First-principles data

With r2SCAN meta-GGA, we obtain for MgHg3As16 in P1 (temperature: 600, carriers: electrons, doping: 19) a longitudinal modulus used as AMSET input of 61 GPa.
Calculations on CdI2-type SiS₂ (temperature: 300, bands: hse06, carriers: holes, doping: 19) with strained cells' stresses (r2SCAN+rVV10) yield a longitudinal modulus used as AMSET input of 89 GPa.
With strained cells' stresses (r2SCAN), we obtain for K₂CuTaSe₄ in Fddd a longitudinal modulus used as AMSET input of 32 GPa.
With strained cells' stresses (r2SCAN), we obtain for Sr₃Al₂O₆ in C2/c (temperature: 900, bands: hse06, carriers: electrons, doping: 19) a longitudinal modulus used as AMSET input of 122 GPa.